Co3AgAl4 in P3m1
functional: rVV10
unit cell volume (Z = 1): 112.2 Å³

AgAu2Pb in Cmc21
functional: DFT-PBEsol
conventional cell volume (16 atoms): 320.0 Å³

V2MoSi2 in P4/mbm
functional: HISS
unit cell volume: 130.2 Å³
number of atoms in the cell: 10

SiP in R-3m
functional: HSE06+D3(BJ)
conventional cell volume (hexagonal axes, 12 atoms): 229.2 Å³

Zn3Cd2In2S8 in F222
functional: DFT-PBEsol
cell volume V (Z = 4): 1353 Å³

Sn3Ge2 in R-3m
functional: rVV10
cell volume (hexagonal axes): 388.5 Å³
number of atoms in the cell: 15

TiN in P-62m
functional: SevenNet-l3i5 (machine-learned potential)
cell volume V: 63.57 Å³
number of formula units Z: 3

CuSn4 in P4/nbm
functional: DFT (r2SCAN)
unit-cell volume: 241.6 Å³
number of formula units Z: 2
volume per atom: 24.16 Å³

As2Se2S in P21/m
functional: r2SCAN+rVV10
unit-cell volume (10 atoms): 234.9 Å³
volume per atom: 23.49 Å³

PbSeBr6 in R-3
functional: r2SCAN+rVV10
cell volume (hexagonal axes): 745.7 Å³
number of atoms in the cell: 24
volume per atom: 31.07 Å³

LiAg2NbS4 in P-42m
functional: DFT (r2SCAN)
volume of the conventional unit cell: 220.3 Å³
number of formula units Z: 1
volume per atom: 27.54 Å³

Sn4C3O in R-3m
functional: DFT-PBEsol
cell volume (hexagonal axes, 24 atoms): 333.7 Å³
volume per atom: 13.91 Å³